Crystal & Space group & Method & Optical reflectivity R at 450 nm [%] & Optical reflectivity R at 550 nm [%] & Optical reflectivity R at 633 nm [%] & Optical reflectivity R at 650 nm [%] \\
\hline
Ti3C2N & Immm & DFT (r2SCAN) & 42 & 37 & 34 & 34 \\
tetragonal MoCr$_{2}$Rh$_{5}$ & I4/mmm, #139 & DFT (r2SCAN) & 67 & 71 & 72 & 72 \\
orthorhombic Fe$_{2}$NiPt & Pmmm, #47 & DFT (r2SCAN) & 58 & 64 & 61 & 60 \\
orthorhombic BaRhIn$_{4}$ & Cmcm, #63 & DFT (r2SCAN) & 57 & 62 & 66 & 68 \\
InTeSe3 & P21/m & r²SCAN+rVV10 & 46 & 47 & 48 & 48 \\
hexagonal Hf$_{4}$AuAlC$_{2}$ & P$\bar{6}$m2, #187 & DFT (r2SCAN) & 38 & 43 & 46 & 48 \\
hexagonal Y$_{3}$RhPt$_{2}$Zn$_{3}$ & P$\bar{6}$2m, #189 & DFT (r2SCAN) & 49 & 47 & 62 & 64 \\
orthorhombic Ta$_{2}$Nb$_{5}$Ru & Pbam, #55 & DFT (r2SCAN) & 56 & 60 & 60 & 61 \\
tetragonal YNi$_{2}$Si$_{3}$ & I4/mmm, #139 & DFT (r2SCAN) & 43 & 40 & 49 & 50 \\
Cu2 Rh1 S2 Se1 & C2/m & DFT (r2SCAN) & 41 & 45 & 43 & 43 \\
hexagonal MnFeAs & P$\bar{6}$2m, #189 & DFT (r2SCAN) & 43 & 49 & 50 & 50 \\
VCoAl2 & P4/mmm & DFT (r2SCAN) & 44 & 47 & 55 & 55 \\
orthorhombic TbAl$_{4}$ & Imma, #74 & DFT (r2SCAN) & 67 & 65 & 67 & 66 \\
DyCuSb2 & P4/nmm & DFT (r2SCAN) & 47 & 48 & 49 & 49 \\
tetragonal Sm$_{2}$CdGe$_{2}$ & P4/mbm, #127 & DFT (r2SCAN) & 51 & 52 & 48 & 47 \\
trigonal NiRh$_{2}$Pd$_{2}$ & P$\bar{3}$m1, #164 & DFT (r2SCAN) & 69 & 74 & 71 & 70 \\
tetragonal HfNbPd & P4/nmm, #129 & DFT (r2SCAN) & 50 & 53 & 55 & 55 \\
orthorhombic LaZn$_{4}$ & Cmcm, #63 & DFT (r2SCAN) & 58 & 56 & 58 & 58 \\
Ca2Rh2Ga3Sn & Cm & DFT (r2SCAN) & 45 & 45 & 58 & 60 \\
orthorhombic Ca$_{2}$Pd$_{5}$Pt$_{5}$ & Pmmm, #47 & DFT (r2SCAN) & 62 & 64 & 66 & 66 \\
AgZnIn & P3m1 & DFT (r2SCAN) & 85 & 82 & 82 & 82 \\
TiCo2Al3 & P4/mmm & DFT (r2SCAN) & 44 & 46 & 50 & 51 \\
rhombohedral LaAuBi & R$\bar{3}$m, #166 & r²SCAN+rVV10 & 47 & 42 & 41 & 41 \\
hexagonal Ti$_{3}$Ir$_{2}$Ga$_{3}$ & P$\bar{6}$2m, #189 & DFT (r2SCAN) & 51 & 54 & 64 & 64 \\